DFT results

[DFT (r2SCAN)] La2Cu3Sn (Fmmm): unscreened free-carrier plasma energy ħω_p = 2.79 eV, minimum unscreened ħω_p over polarizations = 2.36 eV, lowest plasmon energy ħω_pl = 12.12 eV, quasi-static Q_LSPR (−ε1/ε2) at 633 nm = 0.30, solar absorptance of an opaque sample = 42 %, visible light transmittance of a 10 nm film = 36 %
[DFT (r2SCAN)] La3Ge5 (Cmcm): unscreened free-carrier plasma energy ħω_p = 2.80 eV, minimum unscreened ħω_p over polarizations = 2.49 eV, lowest plasmon energy ħω_pl = 13.89 eV, solar absorptance of an opaque sample = 46 %, visible light transmittance of a 10 nm film = 23 %, energy width ΔE of the hyperbolic window = 0.00 eV
[DFT (r2SCAN)] Y3Pt4Sn4 (Immm): unscreened free-carrier plasma energy ħω_p = 3.75 eV, minimum unscreened ħω_p over polarizations = 2.40 eV, lowest plasmon energy ħω_pl = 11.59 eV, solar absorptance of an opaque sample = 46 %, visible light transmittance of a 10 nm film = 31 %, energy width ΔE of the hyperbolic window = 0.00 eV
[DFT (r2SCAN)] Sr2ZnIn2 (Amm2): unscreened free-carrier plasma energy ħω_p = 4.69 eV, minimum unscreened ħω_p over polarizations = 4.08 eV, lowest plasmon energy ħω_pl = 10.69 eV, quasi-static Q_LSPR (−ε1/ε2) at 633 nm = 0.56, solar absorptance of an opaque sample = 36 %, visible light transmittance of a 10 nm film = 40 %
[DFT (r2SCAN)] LaYPd2As2 (P-3m1): unscreened free-carrier plasma energy ħω_p = 1.62 eV, minimum unscreened ħω_p over polarizations = 1.31 eV, lowest plasmon energy ħω_pl = 13.75 eV, solar absorptance of an opaque sample = 54 %, visible light transmittance of a 10 nm film = 25 %, energy width ΔE of the hyperbolic window = 0.00 eV
[DFT (r2SCAN)] YRhSb (P-62m): unscreened free-carrier plasma energy ħω_p = 2.35 eV, minimum unscreened ħω_p over polarizations = 1.96 eV, lowest plasmon energy ħω_pl = 14.90 eV, solar absorptance of an opaque sample = 52 %, visible light transmittance of a 10 nm film = 29 %, energy width ΔE of the hyperbolic window = 0.00 eV
[DFT (r2SCAN)] MnFePt6 (P4/mmm): unscreened free-carrier plasma energy ħω_p = 5.73 eV, minimum unscreened ħω_p over polarizations = 5.58 eV, quasi-static Q_LSPR (−ε1/ε2) at 633 nm = 0.31, solar absorptance of an opaque sample = 33 %, visible light transmittance of a 10 nm film = 15 %, energy width ΔE of the hyperbolic window = 0.00 eV
[DFT (r2SCAN)] HfPt5Al (P4/mmm): unscreened free-carrier plasma energy ħω_p = 4.40 eV, minimum unscreened ħω_p over polarizations = 3.16 eV, lowest plasmon energy ħω_pl = 21.78 eV, solar absorptance of an opaque sample = 44 %, visible light transmittance of a 10 nm film = 11 %, energy width ΔE of the hyperbolic window = 0.00 eV
[DFT (r2SCAN)] CaPt2In7 (I4/mmm): unscreened free-carrier plasma energy ħω_p = 5.52 eV, minimum unscreened ħω_p over polarizations = 4.87 eV, lowest plasmon energy ħω_pl = 12.08 eV, quasi-static Q_LSPR (−ε1/ε2) at 633 nm = 0.65, solar absorptance of an opaque sample = 30 %, visible light transmittance of a 10 nm film = 22 %
[DFT (r2SCAN)] Sc4SeS2 (R-3m): unscreened free-carrier plasma energy ħω_p = 1.55 eV, minimum unscreened ħω_p over polarizations = 1.25 eV, lowest plasmon energy ħω_pl = 18.35 eV, quasi-static Q_LSPR (−ε1/ε2) at 633 nm = 0.69, solar absorptance of an opaque sample = 46 %, visible light transmittance of a 10 nm film = 52 %
[DFT (r2SCAN)] MgAu3Zn4 (Immm): unscreened free-carrier plasma energy ħω_p = 8.38 eV, minimum unscreened ħω_p over polarizations = 8.11 eV, quasi-static Q_LSPR (−ε1/ε2) at 633 nm = 1.6, solar absorptance of an opaque sample = 18 %, visible light transmittance of a 10 nm film = 24 %, energy width ΔE of the hyperbolic window = 0.00 eV
[DFT (r2SCAN)] Ta3Nb2Ir (Cmmm): unscreened free-carrier plasma energy ħω_p = 4.87 eV, minimum unscreened ħω_p over polarizations = 4.59 eV, lowest plasmon energy ħω_pl = 22.34 eV, quasi-static Q_LSPR (−ε1/ε2) at 633 nm = 0.16, solar absorptance of an opaque sample = 35 %, visible light transmittance of a 10 nm film = 18 %
[r²SCAN+rVV10] TaWS4 (Amm2): unscreened free-carrier plasma energy ħω_p = 2.18 eV, minimum unscreened ħω_p over polarizations = 0.47 eV, lowest plasmon energy ħω_pl = 1.01 eV, threshold photon energy ħω_ib for interband absorption = 0.32 eV, transparency window width above the plasmon energy = 1.22 eV, solar absorptance of an opaque sample = 70 %
[DFT (r2SCAN)] Hf2RhPd (C2/m): unscreened free-carrier plasma energy ħω_p = 3.90 eV, minimum unscreened ħω_p over polarizations = 3.49 eV, lowest plasmon energy ħω_pl = 12.94 eV, solar absorptance of an opaque sample = 43 %, visible light transmittance of a 10 nm film = 25 %, energy width ΔE of the hyperbolic window = 0.00 eV
[DFT (r2SCAN)] ordered Sr0.5Ca0.5Zn2 (F-43m): unscreened free-carrier plasma energy ħω_p = 5.55 eV, lowest plasmon energy ħω_pl = 10.99 eV, quasi-static Q_LSPR (−ε1/ε2) at 633 nm = 2.0, solar absorptance of an opaque sample = 24 %, visible light transmittance of a 10 nm film = 38 %, avg. Im ε_inter for λ from 800 to 2500 nm = 39
[DFT (r2SCAN)] Ni4ZnGa3 (P4/mmm): unscreened free-carrier plasma energy ħω_p = 6.95 eV, lowest plasmon energy ħω_pl = 15.42 eV, quasi-static Q_LSPR (−ε1/ε2) at 633 nm = 0.28, solar absorptance of an opaque sample = 38 %, visible light transmittance of a 10 nm film = 43 %, energy width ΔE of the hyperbolic window = 0.00 eV
[DFT (r2SCAN)] ordered Hf0.5Ti1.5C (P-3m1): unscreened free-carrier plasma energy ħω_p = 2.97 eV, minimum unscreened ħω_p over polarizations = 2.29 eV, lowest plasmon energy ħω_pl = 17.21 eV, solar absorptance of an opaque sample = 52 %, visible light transmittance of a 10 nm film = 40 %, energy width ΔE of the hyperbolic window = 0.00 eV
[DFT (r2SCAN)] SrNiSn (P4/nmm): unscreened free-carrier plasma energy ħω_p = 3.68 eV, minimum unscreened ħω_p over polarizations = 2.15 eV, lowest plasmon energy ħω_pl = 11.76 eV, quasi-static Q_LSPR (−ε1/ε2) at 633 nm = 0.11, solar absorptance of an opaque sample = 50 %, visible light transmittance of a 10 nm film = 42 %
[DFT (r2SCAN)] ordered ZnGa2.5Al2.5 (C2/m): unscreened free-carrier plasma energy ħω_p = 8.57 eV, minimum unscreened ħω_p over polarizations = 7.42 eV, lowest plasmon energy ħω_pl = 14.20 eV, quasi-static Q_LSPR (−ε1/ε2) at 633 nm = 1.4, solar absorptance of an opaque sample = 13 %, visible light transmittance of a 10 nm film = 9 %
[DFT (r2SCAN)] Y4AuC2Sb (P-6m2): unscreened free-carrier plasma energy ħω_p = 3.40 eV, minimum unscreened ħω_p over polarizations = 1.05 eV, lowest plasmon energy ħω_pl = 13.08 eV, solar absorptance of an opaque sample = 50 %, visible light transmittance of a 10 nm film = 25 %, energy width ΔE of the hyperbolic window = 0.28 eV
[DFT (r2SCAN)] BaNi2Rh (Pmmn): unscreened free-carrier plasma energy ħω_p = 2.66 eV, minimum unscreened ħω_p over polarizations = 0.91 eV, lowest plasmon energy ħω_pl = 8.58 eV, quasi-static Q_LSPR (−ε1/ε2) at 633 nm = 0.15, solar absorptance of an opaque sample = 43 %
[DFT (r2SCAN)] Ba2ZnGa7 (P-4m2): unscreened free-carrier plasma energy ħω_p = 3.97 eV, minimum unscreened ħω_p over polarizations = 2.79 eV, lowest plasmon energy ħω_pl = 12.03 eV, solar absorptance of an opaque sample = 39 %, visible light transmittance of a 10 nm film = 18 %, energy width ΔE of the hyperbolic window = 0.00 eV
[DFT (r2SCAN)] Sc2Ir5Sn (Pbam): unscreened free-carrier plasma energy ħω_p = 2.92 eV, minimum unscreened ħω_p over polarizations = 2.40 eV, lowest plasmon energy ħω_pl = 13.31 eV, solar absorptance of an opaque sample = 43 %, visible light transmittance of a 10 nm film = 14 %, energy width ΔE of the hyperbolic window = 0.00 eV
[DFT (r2SCAN)] Sr2RhZn3 (Pmm2): unscreened free-carrier plasma energy ħω_p = 4.62 eV, minimum unscreened ħω_p over polarizations = 4.18 eV, lowest plasmon energy ħω_pl = 5.66 eV, quasi-static Q_LSPR (−ε1/ε2) at 633 nm = 0.62, solar absorptance of an opaque sample = 35 %, visible light transmittance of a 10 nm film = 34 %